{"compound": "Tl2SeS", "space_group": "Fmmm", "method": "r²SCAN+rVV10, harmonic", "ratio of the lowest phonon gap's upper edge to its lower (1 if there is no gap) by r2SCAN": 1.09, "zero-point energy by r2SCAN [meV per atom]": 20.0, "vibrational entropy at 298 K by r2SCAN [J/(mol K)]": 197.2}
{"compound": "La2GaGe", "space_group": "P21/m", "method": "r2SCAN", "energy above hull [meV/atom]": 25, "cohesive energy [eV/atom]": 4.51, "states at Fermi level [per eV per atom]": 0.35, "unenhanced Sommerfeld coefficient [mJ/(mol K²)]": 3.28, "density [g/cm³]": 6.33}
{"compound": "La4CuSn8", "space_group": "Pmm2", "method": "r2SCAN", "energy above hull [meV/atom]": 15, "cohesive energy [eV/atom]": 4.20, "states at Fermi level [per eV per atom]": 0.44, "unenhanced Sommerfeld coefficient [mJ/(mol K²)]": 13.7, "density [g/cm³]": 7.04, "formation energy with spin-orbit coupling [eV/atom]": -0.685}
{"compound": "YMg2Ge", "space_group": "P4/mmm", "method": "r2SCAN", "energy above hull [meV/atom]": 155, "cohesive energy [eV/atom]": 3.27, "states at Fermi level [per eV per atom]": 0.31, "unenhanced Sommerfeld coefficient [mJ/(mol K²)]": 2.96, "density [g/cm³]": 4.02}
{"compound": "Sc2Rh3Au3", "space_group": "Pmmm", "method": "r2SCAN", "energy above hull [meV/atom]": 0.0, "cohesive energy [eV/atom]": 5.04, "states at Fermi level [per eV per atom]": 0.84, "unenhanced Sommerfeld coefficient [mJ/(mol K²)]": 15.84, "density [g/cm³]": 12.76, "formation energy with spin-orbit coupling [eV/atom]": -0.725}
{"compound": "Ba3Au2Bi4", "space_group": "C2/m", "method": "r²SCAN+rVV10", "energy above hull [meV/atom]": 93, "cohesive energy [eV/atom]": 3.51, "states at Fermi level [per eV per atom]": 0.35, "unenhanced Sommerfeld coefficient [mJ/(mol K²)]": 7.47, "density [g/cm³]": 8.72, "formation energy with spin-orbit coupling [eV/atom]": -0.777}
{"compound": "a-Hf17.1Ta14O69", "method": "r²SCAN+rVV10", "remark": "a learned potential made the glass", "vibrational entropy at 300 K [k_B per atom]": 2.44, "zero-point energy [meV/atom]": 69.9}
{"compound": "CeHf3N4", "space_group": "R-3m", "method": "r2SCAN", "energy above hull [meV/atom]": 2, "cohesive energy [eV/atom]": 7.17, "states at Fermi level [per eV per atom]": 0.39, "unenhanced Sommerfeld coefficient [mJ/(mol K²)]": 7.28, "density [g/cm³]": 12.12, "formation energy with spin-orbit coupling [eV/atom]": -1.890}
{"compound": "TiFeCoGe", "space_group": "F-43m", "method": "r2SCAN", "energy above hull [meV/atom]": 82, "cohesive energy [eV/atom]": 4.87, "states at Fermi level [per eV per atom]": 0.27, "unenhanced Sommerfeld coefficient [mJ/(mol K²)]": 2.56, "density [g/cm³]": 7.98}
{"compound": "Sr2PdAu2", "space_group": "C2/m", "method": "r2SCAN", "energy above hull [meV/atom]": 18, "cohesive energy [eV/atom]": 3.66, "states at Fermi level [per eV per atom]": 0.34, "unenhanced Sommerfeld coefficient [mJ/(mol K²)]": 4.00, "density [g/cm³]": 8.43, "formation energy with spin-orbit coupling [eV/atom]": -0.745}
{"compound": "Ba2AlTe4", "space_group": "P21/m", "method": "r²SCAN+rVV10", "energy above hull [meV/atom]": 17, "cohesive energy [eV/atom]": 4.03, "states at Fermi level [per eV per atom]": 0.07, "unenhanced Sommerfeld coefficient [mJ/(mol K²)]": 1.19, "density [g/cm³]": 5.29, "formation energy with spin-orbit coupling [eV/atom]": -1.419}
{"compound": "GdRu2B2", "space_group": "Fddd", "method": "r2SCAN", "energy above hull [meV/atom]": 0.0, "cohesive energy [eV/atom]": 6.39, "states at Fermi level [per eV per atom]": 0.31, "unenhanced Sommerfeld coefficient [mJ/(mol K²)]": 3.65, "density [g/cm³]": 8.78}